Calculated properties

According to r2SCAN meta-GGA, Pt2NiPdGe2 (P-4m2) has a cell volume per atom of 15 A^3/atom.

At the r2SCAN meta-GGA level, a (120) slab of PtSnS (Pca21) (Pt-terminated, with Sn2S2 beneath, from the bulk band edges) shows a VBM depth below vacuum of 5.4 eV.

At the r2SCAN meta-GGA level, Mg3HfPt4 (Pmma) shows a real part of the dielectric constant at a wavelength of 633 nm of -8.1 and an imaginary dielectric function ε2(633 nm) of 20.

According to r2SCAN meta-GGA, Y6SnP2Se3 (C2/m) has an imaginary part of the interband dielectric function at 0.5 eV of 16, an imaginary part of the interband dielectric function at 0.75 eV of 7.0, an imaginary part of the interband dielectric function at 1 eV of 5.3, an imaginary part of the interband dielectric function at 1.25 eV of 4.7, an imaginary part of the interband dielectric function at 1.5 eV of 6.1 and an imaginary part of the interband dielectric function at 2 eV of 6.8.